{"compound": "monoclinic hafnium oxide", "system": "tungsten–sulfur complex (WHf–SO)", "method": "HSE06", "remark": "a level of S_O–W_Hf may be missing", "binding energy (positive if they attract) (S_O(+2) + W_Hf(+2) → S_O–W_Hf(+4)) [eV]": -0.67, "binding energy (positive if they attract) (S_O(0) + W_Hf(+2) → S_O–W_Hf(+2)) [eV]": 0.39, "binding energy (positive if they attract) (S_O(0) + W_Hf(+1) → S_O–W_Hf(+1)) [eV]": 0.43, "binding energy (positive if they attract) (S_O(0) + W_Hf(0) → S_O–W_Hf(0)) [eV]": 0.65, "binding energy (positive if they attract) (S_O(0) + W_Hf(-1) → S_O–W_Hf(-1)) [eV]": 1.08}
{"compound": "IGZO", "space_group": "P2/m", "system": "oxygen divacancy (VO–VO), ordered alloy", "method": "HSE06", "remark": "v_O–v_O(+4) may not be converged", "binding energy (positive if they attract) (Fermi level at the valence band's top) [eV]": -0.51, "binding energy (positive if they attract) (Fermi level at mid-gap) [eV]": -0.51}